Calculated properties

We ran r2SCAN0 on Ba3BiMg8P8O32 [P-1] and found that its cell volume is 736.8 Å³, its number of formula units Z is 1 and its volume per atom is 14.17 Å³. We ran r2SCAN on Li2EuYbSb2 (lithium europium ytterbium antimonide) [Pmn21] and found that its cell volume (Z = 2) is 299.2 Å³. When In2GaP3 (indium gallium phosphide) [Imm2] is calculated with LDA, the cell volume (12 atoms) is 275.6 Å³ and the volume per atom is 22.96 Å³. When YNi2ScO6 [R3] is calculated with HSE06, the cell volume (hexagonal axes, 30 atoms) is 316.2 Å³. When Sr3V2O5F2 [I4/mmm] is calculated with PBE+U, the cell volume (24 atoms) is 337.7 Å³. We ran MACE-MPA-0 (machine-learned potential) on wurtzite MgSe [P63mc] and found that its cell volume (4 atoms) is 108.5 Å³. We ran vdW-DF on TiVO4 (titanium vanadium oxide) [I-4m2] and found that its cell volume is 139.4 Å³ and its number of formula units Z is 2. We ran r2SCAN+SOC on TiZrTa2Si2 (titanium zirconium tantalum silicide) [I4mm] and found that its cell volume is 208.4 Å³, its number of formula units Z is 2 and its volume per atom is 17.37 Å³. We ran r2SCAN+U on Ra2TiTaO6 (radium titanium tantalum oxide) [I4/mmm] and found that its cell volume is 283.2 Å³ and its number of formula units Z is 2. When C16H8Br2N2O2 [P21/c] is calculated with r2SCAN+rVV10, the cell volume is 651.2 Å³, the number of atoms in the cell is 60 and the volume per atom is 10.85 Å³. We ran SevenNet-l3i5 (machine-learned potential) on the Gd-Au-Sn compound Gd2AuSn4 [P-4m2] and found that its cell volume is 190.3 Å³, its number of formula units Z is 1 and its volume per atom is 27.18 Å³. We ran r2SCAN+U on ZnNi2ZrO5 (zinc nickel zirconium oxide) [P3] and found that its cell volume is 289.7 Å³, its number of formula units Z is 3 and its volume per atom is 10.73 Å³. We ran HSE06 on Ga5P4Sb [Imm2] and found that its cell volume is 437.7 Å³ and its number of formula units Z is 2. We ran r2SCAN on the Sc-Ni-Ru compound Sc6NiRu2 [Fmmm] and found that its cell volume (Z = 4) is 706.3 Å³. When the Ta-Ir-Bi compound Ta3Ir3Bi2 [P4/nmm] is calculated with r2SCAN+rVV10, the cell volume (80 atoms) is 1564 Å³. When PbCdSn2Te4 (lead cadmium tin telluride) [P2/m] is calculated with BEEF-vdW, the cell volume is 268.9 Å³ and the number of formula units Z is 1. When Nd5Fe6Bi18 [F-43m] is calculated with PBE, the cell volume (116 atoms) is 3147 Å³. We ran r2SCAN on Ca2LuRuO6 (calcium lutetium ruthenium oxide) [P42/n] and found that its cell volume is 503.2 Å³, its number of formula units Z is 4 and its volume per atom is 12.58 Å³. When La4PSbAs2 [Cmmm] is calculated with PBEsol, the cell volume is 467.5 Å³ and the number of atoms in the cell is 16. When CoAs2 (cobalt arsenide) [P21/c] is calculated with r2SCAN+rVV10, the cell volume (Z = 4) is 182.0 Å³ and the volume per atom is 15.17 Å³. When AlF3 (aluminum fluoride) [Pm-3m] is calculated with r2SCAN, the cell volume (Z = 1) is 46.35 Å³ and the volume per atom is 11.59 Å³. We ran r2SCAN+rVV10 on Y3SbTe3 [Pm-3m] and found that its cell volume (7 atoms) is 229.8 Å³ and its volume per atom is 32.83 Å³. We ran AM05 on K2AgCuTe2 (potassium silver copper telluride) [P-6m2] and found that its cell volume (6 atoms) is 178.3 Å³ and its volume per atom is 29.72 Å³. When Ba2RuN2 [I4/mmm] is calculated with LDA, the cell volume is 214.3 Å³, the number of formula units Z is 2 and the volume per atom is 21.43 Å³.